First-principles data

AlScF6 (R-3, #148) was studied in r2SCAN, where its ΔE_f equals -4.07 eV atom⁻¹.
HfZr2SiO8 (I-42m) was studied in PBEsol, where its lowest optical-branch frequency at the BZ center (negative for an imaginary mode) equals 126.8 cm^-1, its ε_∞ (isotropic average) equals 4.940, its direction-averaged n(0) equals 2.223 and its signed birefringence (n_ε − n_ω) equals -0.083.
GaTl2Br3 (Immm, #71) was studied in r2SCAN+rVV10, where its energy offset between the first and second valence bands equals 0.79 eV.
Within r2SCAN+rVV10, BaSrAs2 (Cm) is found to have a cell volume per atom of 30.9 Å³/atom.
Within PBEsol, CuPd4Ni4 (I4/mmm, #139) (remark: the magnetic order is undecided) is found to have a largest atomic magnetic moment of 0.80 μB, a magnetization of 0.38 T, a magnitude of the spin polarisation of the Fermi-level density of states of 64 % and a FM stabilisation energy against the most favourable competing order of 0.0 meV per magnetic atom.
SnTiCs2O4 (Pmmn, #59) was studied in r2SCAN, where its energy offset between the first and second valence bands equals 0.00 eV.
Within r2SCAN, the (10-11) facet of Zn10LaCa (P6/mmm, #191) is found to have a WF of 3.70 eV.
Np3CeNa4S8 (R-3m, #166) was studied in r2SCAN, where its E_above_hull equals 0.0 meV atom⁻¹, its cohesive energy E_c equals 4.79 eV atom⁻¹, its mass density equals 5.13 g/cm3 and its E_form (SOC) equals -1.920 eV atom⁻¹.
Within r2SCAN, SnCu2AgF8 (C2/m, #12) is found to have a magnetization M of 0.08 Bohr magnetons per atom.
AlAuAgY (F-43m, #216) was studied in r2SCAN, where its computed band-gap energy (incl. SOC) equals 0.00 eV.
Pb3Se2O6Cl2 (C2/c, #15) was studied in r2SCAN, where its E_above_hull equals 0.0 meV atom⁻¹, its cohesive energy E_c equals 3.75 eV atom⁻¹, its mass density equals 6.35 g/cm3 and its E_form (SOC) equals -1.123 eV atom⁻¹.
Within r2SCAN, URh6Si4 (P-6m2) is found to have a ΔE_f of -0.96 eV atom⁻¹.